Q: What does GFN1-xTB (tight binding) give for tetragonal AgI (P4/nmm, no. 129) (remark: doubtful: it relaxed to a cell whose proportions differ from the given one's by over 8%)?
A: The unit cell volume is 125.6 Å³ and the number of atoms in the cell is 4.

Task: estimate the PET-OMat-S (machine-learned potential) result for monoclinic TaNbO₅ (Cm, no. 8).
Answer: unit cell volume 201.6 Å³, number of formula units Z 2 and volume per atom 14.40 Å³

Q: What does rev-vdW-DF2 give for hexagonal TaWO₄ (P6̄m2, no. 187)?
A: The conventional cell volume (6 atoms) is 72.04 Å³ and the volume per atom is 12.01 Å³.

Task: estimate the SevenNet-0 (machine-learned potential) result for orthorhombic Ca₄MgZn₃Ge₄ (Imm2, no. 44).
Answer: volume of the unit cell 528.8 Å³, number of formula units Z 2 and volume per atom 22.03 Å³

Q: What does r2SCAN+U give for orthorhombic ZrWO₅ (Pmmn, no. 59)?
A: The unit cell volume (Z = 2) is 189.3 Å³.

Q: What does r²SCAN give for tetragonal CaCuSb (P4/nmm, no. 129)?
A: The unit cell volume (6 atoms) is 137.3 Å³.

Q: What does r²SCAN give for SrCdSi (P63/mmc)?
A: The volume of the conventional unit cell is 159.2 Å³ and the number of formula units Z is 2.

Q: What does revTPSS give for orthorhombic YbCl₂ (Pbca, no. 61)?
A: The unit cell volume (24 atoms) is 591.6 Å³.